First-principles data

We ran r2SCAN on orthorhombic Mg13Ga3 in Amm2 and found that its unit cell volume (32 atoms) is 681.3 Å³ and its volume per atom is 21.29 Å³.
We ran PBE on tetragonal LuVSe4 in I41/amd and found that its unit cell volume (Z = 4) is 656.4 Å³.
When rhombohedral AlB6Sb7 in R3 is calculated with PBEsol, the unit-cell volume (hexagonal axes, Z = 3) is 812.0 Å³.
When orthorhombic GaAl3As3Bi in Pmm2 is calculated with PET-MAD-S 1.6 (machine-learned potential), the cell volume (8 atoms) is 200.1 Å³.
We ran PET-OMat-S (machine-learned potential) on Zr2GaSi2 in C2/c and found that its unit cell volume (20 atoms) is 344.9 Å³.
We ran r2SCAN on rhombohedral Ca2AsBr in R-3m and found that its cell volume (hexagonal axes) is 339.4 Å³ and its number of formula units Z is 3.
We ran LDA on monoclinic Sn4SSeTe2 in Pm and found that its unit cell volume is 223.2 Å³ and its number of formula units Z is 1.
We ran GFN1-xTB (tight binding) on WMoSSe3 in P3m1 (remark: doubtful: it relaxed to a cell whose proportions differ from the given one's by over 8%) and found that its volume of the conventional unit cell (6 atoms) is 112.4 Å³ and its volume per atom is 18.73 Å³.
We ran r2SCAN on hexagonal Pt9Ag3B5 in P-62m and found that its cell volume (17 atoms) is 222.0 Å³ and its volume per atom is 13.06 Å³.
When rhombohedral WPBr in R3m is calculated with PET-OMAD-S+D3(BJ) (machine-learned potential), the unit cell volume (hexagonal axes) is 162.6 Å³ and the number of atoms in the cell is 9.
When Sn4As3P in Pm-3m is calculated with PBE+D3(BJ), the unit cell volume is 183.3 Å³, the number of formula units Z is 1 and the volume per atom is 22.91 Å³.
When hexagonal PtRhTe3 in P63mc is calculated with r2SCAN+D3, the unit cell volume (Z = 2) is 226.9 Å³.